Computed values

- Al3 Co1 Cu2 (P4/mmm, no. 123): r2SCAN meta-GGA wavelength of the dip in R(λ) 410 nm, reflectance at the dip 52 %
- Mg1 Pd9 Ti2 (P4/mmm, no. 123): r2SCAN meta-GGA wavelength of the dip in R(λ) 510 nm, reflectance at the dip 59 %